With HSE06, we obtain for Cs3ReH8 (I-42m) a computed least direct gap of 2.93 eV, a computed band gap with spin-orbit coupling of 2.93 eV and a computed least direct gap with spin-orbit coupling of 2.93 eV.
With r2SCAN+SOC, we obtain for p-type transport in lithium rubidium sulfate (RbLiSO4) (P2_1/c, No. 14) (remark: The holes are so heavy that they may hop rather than move in bands, which the calculation assumes) a highest power factor over relaxation time (300 K) of 4.7 ×10¹⁰ W/(m K² s) and a highest power factor over relaxation time (900 K) of 4.4 ×10¹⁰ W/(m K² s).
With SCAN, we obtain for Hg2Cd4SeTe5 (P3m1, No. 156) (remark: doubtful: the gap is so narrow that the bands may be crossed or inverted) a computed band gap of 0.09 eV.
Calculations on Tl3Cd2SbO6 (C2/m, No. 12) with r2SCAN yield a hole mass (at 18° from c) of 0.45 m_e, a hole mass (along b) of 0.86 m_e and a hole mass (at 18° from the normal to the bc plane) of 2.1 m_e.
With r2SCAN+rVV10, we obtain for non-crystalline Si0.73La0.27O1.865 (remark: a learned potential made the glass) a density of 3.571 g/cm³, a Young's modulus of 68.518 GPa, a mean coordination of the cations of 4.746, a mean bond length of 1.967 Å and a formation energy of -3.199 eV/atom.
With GFN1-xTB (tight binding), we obtain for SnSi7 (P-4m2, No. 115) ((001) plane strained biaxially by -1.2%) an energy relative to the unstrained cell of 2.513 meV/atom and a mean in-plane stress, positive in tension of -1.421 GPa.
With r2SCAN, we obtain for Zr3Pd2CuAl3 (P-62m, No. 189) a states at the Fermi level of 0.49 per eV per atom.
Calculations on TlCuZrS3 (Cmcm, No. 63) with r2SCAN yield a gap slope with pressure of 3.1 meV/GPa, a computed gap slope with log volume of -0.14 eV, a computed least direct gap slope with log volume of -0.10 eV and a hydrostatic bulk modulus of 43.2 GPa.
Calculations on EuCmV2O8 (I-4m2) with r2SCAN yield an electrons per atom (filled shells, Eu 5d) of 1.1, a band centre from the valence band top (filled shells, Eu 5d) of -3.19 eV, an electrons per atom (filled shells, Eu 4f) of 6.1, a band centre from the valence band top (filled shells, Eu 4f) of -1.27 eV, an electrons per atom (filled shells, Cm 6d) of 1.1 and a band centre from the valence band top (filled shells, Cm 6d) of -3.20 eV.
Calculations on NiRh6Cu (C2/m, No. 12) with r2SCAN yield a shear modulus of 124 GPa, a Young's modulus of 319 GPa, a Poisson ratio of 0.29, a density of 11.7 g/cm³, a hydrostatic bulk modulus of 254 GPa and a universal anisotropy index of 0.48.
Calculations on orthorhombic lanthanum scandate with r2SCAN+rVV10 yield a formation energy of -3.91 eV/atom.
With HSE06, we obtain for Zn3In2Te6 (R3, No. 146) a computed band gap of 1.58 eV.
Calculations on Ba2Bi2O7 (Imma, No. 74) with r2SCAN+SOC (remark: The undoped crystal's own electrons and holes change the coefficient by 10 μV/K or more up to 10¹⁸ per cm³ at 600 K and up to 10²⁰ at 900 K, and the second set's often at heavier doping and lower temperature too. Those values, of which some even have their sign reversed, hang on the gap, and on giving electrons and holes the same relaxation time. r2SCAN usually makes a gap too narrow. HSE06 gives these bands a gap of 1.47 eV) yield a undoped conductivity over relaxation time (a, 600 K) of 0.016 ×10¹⁸ per Ω m s, a undoped conductivity over relaxation time (a, 900 K) of 0.22 ×10¹⁸ per Ω m s, a undoped conductivity over relaxation time (b, 600 K) of 0.020 ×10¹⁸ per Ω m s, a undoped conductivity over relaxation time (b, 900 K) of 0.27 ×10¹⁸ per Ω m s, a undoped conductivity over relaxation time (c, 600 K) of 0.024 ×10¹⁸ per Ω m s and a undoped conductivity over relaxation time (c, 900 K) of 0.30 ×10¹⁸ per Ω m s.
With r2SCAN+rVV10, we obtain for W3Te4Se2 (P3m1, No. 156) a non-polar reference's energy above the crystal of 70.1 meV/atom.
Calculations on CaCr2O7 (P21) with r2SCAN (remark: signs depend on the cell's orientation) yield a piezoelectric stress coefficient (e34) of -0.04 C/m² and a piezoelectric stress coefficient (e36) of 0.01 C/m².
Calculations on holes in SrZrGe2O7 (C2) with r2SCAN+SOC yield a Seebeck coefficient at 300 K (doping 1e+18 per cm³) of 679 μV/K, a Seebeck coefficient at 300 K (doping 1e+19 per cm³) of 482 μV/K, a Seebeck coefficient at 300 K (doping 1e+20 per cm³) of 288 μV/K and a Seebeck coefficient at 300 K (doping 1e+21 per cm³) of 128 μV/K.